Computed values

[r2SCAN+rVV10 with HSE06 band edges] BaAgTeF (P4/nmm), V on Ag's site: transition level above valence band (+2/+1) = 0.11 eV, transition level below conduction band (+2/+1) = 2.41 eV, transition level above valence band (+1/0) = 1.40 eV, transition level below conduction band (+1/0) = 1.12 eV, transition level above valence band (0/-1) = 2.05 eV, transition level below conduction band (0/-1) = 0.47 eV
[r2SCAN+rVV10 with HSE06 band edges] gamma-GaSe (R3m), N on Se's site, site 3a at 0 0 0.29: transition level above valence band (0/-1) = 0.07 eV, transition level below conduction band (0/-1) = 1.77 eV
[DFT-HSE06] bismuth telluride (C2/m, no. 12), Te(Bi), site 4i at 0.23 0 0.69: transition level above valence band (+1/0) = 0.54 eV, transition level below conduction band (+1/0) = 0.00 eV
[DD-RSH-CAM] aluminum nitride, Al(i): transition level above valence band (+3/+1) = 4.28 eV, transition level below conduction band (+3/+1) = 2.19 eV, transition level above valence band (+1/0) = 5.58 eV, transition level below conduction band (+1/0) = 0.89 eV